crystal  symmetry  theory  remark  top zone-centre optical mode [1/cm]
RhAl$_4$  R$\bar{3}$m, No. 166  HSE  without LO-TO splitting  373
Ba$_2$CaSi$_2$O$_6$  R$\bar{3}$m, No. 166  r²SCAN  has imaginary modes; without LO-TO splitting  949